Computed values

1. Sr3Gd4O9 (R3): r2SCAN and HSE06 static dielectric constant κ 18.4
2. Zn₂FeRh₃O₈ (R3̄m, #166): r2SCAN+U and HSE06 static dielectric constant κ 11.9
3. Y3AlSe6 (Cmc21): r2SCAN and r2SCAN+rVV10 static dielectric constant κ 12.7
4. Fr2Ag5AuS4 (C2/m): PBEsol static dielectric constant κ 7.6
5. NaICl₆ (R3̄, #148): PBEsol static dielectric constant κ 8.8
6. CsKMg₂As₂ (P4mm, #99): PBEsol (remark: doubtful) static dielectric constant κ 12.2
7. SrSe₃ (P4̄2₁m, #113): r2SCAN and r2SCAN+rVV10 static dielectric constant κ 16.1
8. Sm₂GeB₂O₈ (Pbcn, #60): r2SCAN static dielectric constant κ 11.8